DFT results

## W13Mo3 (Amm2)
DFT-r2SCAN results
formation energy from the elements: 0.00 eV atom⁻¹

## triclinic bismuth tantalate, (01-1) facet, top layer O, then O and TaO, from the bulk band edges
DFT-r2SCAN results
surface ionization potential: 6.98 eV